{"compound": "KNa2Li(SO4)2", "space_group": "C2/c", "method": "r²SCAN", "volume of the unit cell [Å³]": 672.6, "number of formula units Z": 4}
{"compound": "Sr2AsCl", "space_group": "R-3m", "method": "TM", "volume of the unit cell (hexagonal axes) [Å³]": 365.5, "number of atoms in the cell": 12}
{"compound": "CsNbO3", "space_group": "P21/c", "method": "r²SCAN", "volume of the unit cell [Å³]": 760.0, "number of atoms in the cell": 40}
{"compound": "KSr2AsO", "space_group": "P4/mmm", "method": "WC", "volume of the unit cell (5 atoms) [Å³]": 123.2}
{"compound": "Cd5Se2Te3", "space_group": "R3m", "method": "PBE", "volume of the unit cell (hexagonal axes, 30 atoms) [Å³]": 1011}
{"compound": "1T-vanadium dichloride", "method": "r²SCAN+D4", "volume of the unit cell [Å³]": 64.56, "number of atoms in the cell": 3, "volume per atom [Å³]": 21.52}
{"compound": "LaBiOSe2", "space_group": "P4/nmm", "method": "PET-OMat-S (machine-learned potential)", "volume of the unit cell [Å³]": 257.5, "number of formula units Z": 2}
{"compound": "VNbSe2Te2", "space_group": "P-6m2", "method": "rev-vdW-DF2", "volume of the unit cell (Z = 1) [Å³]": 140.6}
{"compound": "Pb2HfSnS6", "space_group": "Pmm2", "method": "PET-OMat-S (machine-learned potential)", "volume of the unit cell (Z = 1) [Å³]": 273.6}
{"compound": "TaRuIrCo", "space_group": "Pmmm", "method": "LAK", "volume of the unit cell (Z = 1) [Å³]": 57.04, "volume per atom [Å³]": 14.26}
{"compound": "Ta4W3", "space_group": "Cm", "method": "r²SCAN", "volume of the unit cell (14 atoms) [Å³]": 238.0, "volume per atom [Å³]": 17.00}
{"compound": "alpha-niobium dioxide", "space_group": "I4_1/a", "method": "PBEsol", "volume of the unit cell (Z = 32) [Å³]": 1115, "volume per atom [Å³]": 11.61}
{"compound": "RuAsTe", "space_group": "P2_1", "method": "r²SCAN", "volume of the unit cell (Z = 4) [Å³]": 239.1}
{"compound": "CaZn2Ga4", "space_group": "I4/mmm", "method": "HSE06", "volume of the unit cell [Å³]": 264.9, "number of atoms in the cell": 14}
{"compound": "Hf2BN", "space_group": "Fd-3m", "method": "r²SCAN", "volume of the unit cell [Å³]": 816.0, "number of formula units Z": 16, "volume per atom [Å³]": 12.75}
{"compound": "MnFe3P4", "space_group": "Pm", "method": "r²SCAN", "volume of the unit cell (Z = 1) [Å³]": 92.24}